Computed values

cubic Mg2GeO4 (magnesium orthogermanate) (space group Fd-3m, #227) | r2SCAN, quasi-harmonic to first order, at constant pressure, with the electrons' part, if any | heat capacity at constant pressure at 300 K (r2SCAN): 124.6 J/(mol K)
orthorhombic Zr2CaSrO6 (space group Pmc2_1, #26) | r2SCAN, quasi-harmonic to first order, at constant pressure, with the electrons' part, if any | heat capacity at constant pressure at 300 K (r2SCAN): 206 J/(mol K)
wolframite indium niobate (InNbO4) | r2SCAN, quasi-harmonic to first order, at constant pressure, with the electrons' part, if any | heat capacity at constant pressure at 300 K (r2SCAN): 114.6 J/(mol K)
scheelite strontium tungstate (SrWO4) (space group I4_1/a, #88) | r2SCAN, quasi-harmonic to first order, at constant pressure, with the electrons' part, if any | heat capacity at constant pressure at 300 K (r2SCAN): 115.8 J/(mol K); vs experimental value: heat capacity = 125.5 J/(mol K) (298 K)
epsilon-titanium monoxide (TiO) | r2SCAN, quasi-harmonic to first order, at constant pressure, with the electrons' part, if any | heat capacity at constant pressure at 300 K (r2SCAN): 37.4 J/(mol K); vs experimental value: TiO (α): heat capacity = 9.55 cal/(mol K) (298 K)
hexagonal Nb3AsTe3 (space group P6_3/m, #176) | r2SCAN, quasi-harmonic to first order, at constant pressure, with the electrons' part, if any | heat capacity at constant pressure at 300 K (r2SCAN): 170.1 J/(mol K)
tetragonal TaCu5Nd2Ba4O14 (space group P4/mbm, #127) | r2SCAN, quasi-harmonic to first order, at constant pressure, with the electrons' part, if any | heat capacity at constant pressure at 300 K (r2SCAN): 559 J/(mol K)
alpha-manganese selenide (MnSe) (space group Fm-3m, #225) | r2SCAN, quasi-harmonic to first order, at constant pressure, with the electrons' part, if any | heat capacity at constant pressure at 300 K (r2SCAN): 49.6 J/(mol K); vs experimental value: heat capacity = 51.05 J/(mol K) (α, 298.15 K)
monoclinic W4ZrY7N16 (space group Pm, #6) | r2SCAN, quasi-harmonic to first order, at constant pressure, with the electrons' part, if any | heat capacity at constant pressure at 300 K (r2SCAN): 538 J/(mol K)
ZnPt2O3 (space group I-4m2) | r2SCAN, quasi-harmonic to first order, at constant pressure, with the electrons' part, if any | heat capacity at constant pressure at 300 K (r2SCAN): 115.8 J/(mol K)
orthorhombic Ti3ScN4 (space group Cmmm, #65) | r2SCAN, quasi-harmonic to first order, at constant pressure, with the electrons' part, if any | heat capacity at constant pressure at 300 K (r2SCAN): 152.0 J/(mol K)
monoclinic Ca3Li4Si2N6 (space group C2/m, #12) | r2SCAN, quasi-harmonic to first order, at constant pressure, with the electrons' part, if any | heat capacity at constant pressure at 300 K (r2SCAN): 267 J/(mol K)
CaCo2Si2 (space group I4/mmm) | r2SCAN, quasi-harmonic to first order, at constant pressure, with the electrons' part, if any | heat capacity at constant pressure at 300 K (r2SCAN): 110.5 J/(mol K)
Hf2ZrO3 (space group P-62m) | r2SCAN, quasi-harmonic to first order, at constant pressure, with the electrons' part, if any | heat capacity at constant pressure at 300 K (r2SCAN): 123.0 J/(mol K)
tetragonal NiGe2O6 (space group P4_2/mnm, #136) | r2SCAN, quasi-harmonic to first order, at constant pressure, with the electrons' part, if any | heat capacity at constant pressure at 300 K (r2SCAN): 154.8 J/(mol K)
orthorhombic AlNbZrHf (space group Amm2, #38) | r2SCAN, quasi-harmonic to first order, at constant pressure, with the electrons' part, if any | heat capacity at constant pressure at 300 K (r2SCAN): 97.2 J/(mol K)